First-principles data

Crystal	Space group	Case	Functional	Emission linewidth at 300 K for electron capture by the 0 charge state [eV]
HfZrO4	Cmmm	Cr on Zr's site	DFT-HSE06	0.72